{"compound": "NbVO₄", "space_group": "Cmm2", "method": "r2SCAN+U", "elastic stiffness constant C11 [GPa]": 475, "elastic stiffness constant C12 [GPa]": 54.8, "elastic stiffness constant C13 [GPa]": 209, "elastic stiffness constant C22 [GPa]": 312, "elastic stiffness constant C23 [GPa]": 115, "elastic stiffness constant C33 [GPa]": 337}